DFT results

formula & symmetry & case & theory & remark & result \\
\hline
Fm-3m Ag(110) on Fm-3m K2Te(110), fit 2 & - & - & r2SCAN+rVV10 & - & closest atomic contact across the interface 2.87 Å; potential step due to the interface dipole 1.40 eV \\
xenotime holmium(III) phosphate (101) & - & Ho-terminated, with 2 O beneath & DFT (r2SCAN) & 4f levels left out & occupied surface-state energy referenced to the valence band top 0.39 eV; surface LUMO depth below the bulk conduction band minimum 1.99 eV; half the trace of the surface stress tensor (tensile positive) 0.9 N/m \\
Pd5PaLi2 & I4/mmm, tetragonal & - & DFT (r2SCAN) & - & σ$_{abs}$/V for a small spherical nanoparticle in water at λ = 400–700 nm 11 μm²/μm³; σ$_{abs}$/V for a small spherical nanoparticle in water at λ = 700–1350 nm 3.7 μm²/μm³ \\
Sr$_6$MgW$_4$O$_{18}$ & P1 & - & r2SCAN+U & - & effective valence band density of states (300 K) 6.2e+20 cm⁻³; valence-band separation E$_{v1}$ − E$_{v2}$ within the VBM spin channel 2.30 eV; energy separation between the spin-up and spin-down valence-band maxima 0.29 eV \\
amorphous ZnSnO3 & - & O vacancy, mean over sites, Fermi level at the valence band's top, against O2 molecules & hybrid DFT (HSE06) & this method failed its lab check; a learned potential made the glass; only 3 of 6 sites gave a value; the carrier often lies away from the defect & ΔH$_f$ of the defect, charge state -2 9.63 eV \\
NbWO$_5$ & P2/m & - & r2SCAN+U & - & maximum local moment m$_{max}$ 0.55 μ_B; saturation magnetization 0.00 T; Fermi-level spin polarization magnitude 0.00 %; E(lowest non-FM order) − E(FM) -6 meV per magnetic atom \\
K4AgPu3O12 & Im-3m & - & r2SCAN shifted to the HSE06 gap & - & absorption coefficient at 589 nm from direct transitions 0.00 per μm; limiting efficiency of a 0.5-micrometre-thick solar cell based on the direct absorption spectrum 14.9 % \\
RuIrNi$_4$Al$_2$C & P4/mmm & +3.6% uniaxial strain parallel to [110] & DFT (r2SCAN) & - & density of electronic states g(E) within roughly 0.4 eV on either side of the Fermi level 0.575 states/eV per atom; strain energy 7.690 meV per atom; uniaxial normal stress (compression negative) 5.496 GPa \\